Computed values

Calculations on AgAs₂ in P2₁/c (temperature: 600, carriers: electrons, doping: 19) with AMSET, without screening, in r2SCAN with spin-orbit coupling yield an AMSET thermopower at n = 10¹⁹ cm⁻³ and T = 600 K of -369 uV/K.